DFT results

1. Mg2SeTe [P3m1]: LDA volume of the conventional unit cell 114.4 Å³, number of formula units Z 1
2. yttrium rhodium aluminum germanide (Y2RhAl4Ge2) [I4/mmm]: r2SCAN volume of the conventional unit cell (18 atoms) 343.4 Å³
3. YSc3Ge [I4/mmm]: r2SCAN volume of the conventional unit cell 478.0 Å³, number of atoms in the cell 20
4. LiScNb2Fe4P4 [Pmma]: r2SCAN volume of the conventional unit cell (Z = 2) 329.5 Å³, volume per atom 13.73 Å³
5. hexagonal niobium disilicide: PBE+D3 volume of the conventional unit cell 127.9 Å³, number of formula units Z 3, volume per atom 14.21 Å³
6. Sc4RhPd2Zn [R-3m]: r2SCAN volume of the conventional unit cell (hexagonal axes, Z = 3) 425.0 Å³
7. aluminum vanadium telluride (Al2VTe4) [R-3m]: r²SCAN+rVV10 volume of the conventional unit cell (hexagonal axes) 624.1 Å³, number of atoms in the cell 21, volume per atom 29.72 Å³
8. lithium palladium telluride (Li15PdTe8) [P42/mcm]: r2SCAN volume of the conventional unit cell 1109 Å³, number of formula units Z 2